Simulation summary

strontium copper fluoride SrCu₂F₆ (space group C2/m) / r²SCAN+U / mean Bader atomic volume of strontium: 17.7 Å^3 / mean Bader atomic volume of copper: 9.0 Å^3 / mean Bader atomic volume of fluorine: 15.3 Å^3
RbHgF₃ (110) on MgF₂ (110) / r²SCAN+rVV10 with HSE06 band edges / barrier height for holes going from RbHgF₃ to MgF₂: 3.20 eV / barrier height for electrons going from MgF₂ to RbHgF₃: -4.21 eV
AsCl₁₁ (space group P1̄) / r²SCAN+rVV10 / ΔH_f: -0.4 eV/atom
vanadium carbide VC (space group Cmcm), fixed VB cell / HSE06 / average DOS within approximately ±0.2 eV of the Fermi level: 0.482 states/eV per atom / mean magnitude of the group velocity on the Fermi surface: 5.616 10⁵ m/s
lithium beryllium fluoride Li₂BeF₄ (space group R3̄) / HSE06 / a: 13.343 Å / lattice parameter c: 8.916 Å; vs experiment: a = 13.29, c = 8.91 Å (Be2SiO4 type, single crystal, hexagonal cell, single-crystal X-ray diffraction)
strontium cadmium titanium oxide SrCd₃Ti₄O₁₂ (space group Im3̄) / r²SCAN / conduction-band density-of-states effective mass: 1.6 m0 / N_c at 300 K: 5.3e+19 per cm³ / gap to the next-higher conduction band: 0.00 eV / valence-band hole effective mass: 2.2 m0 / m_dh*: 3.8 m0 / effective density of states for holes at T = 300 K: 1.9e+20 per cm³
Sc-Ir-Ga compound ScIr₂Ga (space group Fm3̄m), biaxially strained by +2% in the (110) plane / r²SCAN / calculated bandgap energy: 0.0 eV
InSiTe₃ (space group P3̄1m) / HSE06 / HSE06 band gap of the free-standing monolayer: 1.45 eV
Zr-Ga compound Zr₂Ga (space group I4/mcm) / r²SCAN / rigidity modulus: 59 GPa / modulus of elasticity: 150 GPa
Pb6Se5 (space group C2/m) / r²SCAN+SOC (remark: The undoped crystal's own electrons and holes change the coefficient by 10 μV/K or more up to 10²⁰ per cm³ at 300 K, up to 10²¹ at 600 K and up to 10²¹ at 900 K, and the second set's often at heavier doping and lower temperature too. Those values, of which some even have their sign reversed, hang on the overlap, and on giving electrons and holes the same relaxation time. r2SCAN can close a real gap. HSE06 gives these bands no gap) / 300 K thermoelectric power (TEP) without doping: -15 uV/K / 600 K thermoelectric power (TEP) without doping: -14 uV/K / 900 K thermoelectric power (TEP) without doping: -9 uV/K
amorphous 28.2Ta₂O₅·39.7SiO₂·32.1HfO₂ / r²SCAN+rVV10 (remark: a learned potential made the glass) / density: 6.258 g/cm³ / modulus of elasticity: 84.802 GPa / avg. CN of cations: 5.188 / mean nearest-neighbour bond distance: 1.910 Å / ΔE_f: -3.152 eV/atom
radium lead selenide Ra₄PbSe₅ (space group I4) / r²SCAN+rVV10 / ΔH_f: -1.9 eV/atom